Simulation summary

crystal & space group & functional & unit cell volume [Å³] & number of formula units Z \\
\hline
Sr$_{3}$SiO$_{5}$ (tristrontium silicate) & I4/mcm & r²SCAN & 510.1 & 4 \\